{"formula": "LiY3Tl4", "sg": "R-3m, No. 166", "xc": "DFT (r2SCAN)", "Re(ε) at 633 nm": -6.5, "Im(ε) at 633 nm": 23}